Formula & Space group & Theory & Result \\
\hline
In2Al5As4Bi3 & R3m & r²SCAN & volume of the conventional unit cell (hexagonal axes, 42 atoms) 1185 Å³; volume per atom 28.20 Å³ \\
Ge2InGaTe5 & P3m1 & rVV10 & unit cell volume (9 atoms) 267.3 Å³ \\
cubic CsRbAgInI₆ & F4̄3m, No. 216 & PET-MAD-S 1.6 (machine-learned potential) & unit-cell volume 1651 Å³; number of atoms in the cell 40; volume per atom 41.28 Å³ \\
Na$_{2}$SrGeS$_{4}$ & R3c, no. 161 & HSEsol & cell volume V (hexagonal axes, Z = 18) 3285 Å³ \\
Sc$_{2}$(CN$_{2}$)$_{3}$ & P6$_{3}$/mcm, no. 193 & r²SCAN & conventional cell volume (Z = 2) 304.9 Å³ \\
SnSi$_{7}$ & R3, no. 146 & HSE & cell volume V (hexagonal axes) 467.5 Å³; number of formula units Z 3; volume per atom 19.48 Å³ \\
CuAgHgGeS$_{3}$Te & P1, no. 1 & PET-OMat-S (machine-learned potential) & conventional cell volume 192.5 Å³; number of formula units Z 1 \\
trigonal Sr₂CrRuO₆ & P3̄m1 & r²SCAN & cell volume 361.5 Å³; number of atoms in the cell 30 \\